ZrRhSi [Pnma] was studied in DFT-r2SCAN, where its lowest optical-branch frequency at the BZ center (negative for an imaginary mode) equals 120.7 cm-1, its mean linear thermal expansivity at 300 K equals 7.591 ppm/K, its heat-capacity-weighted average of the mode Grüneisen parameters at 300 K equals 1.829, its heat capacity Cp at 300 K equals 69.78 J/(mol K) and its entropy (298.15 K) equals 84.42 J/(mol K).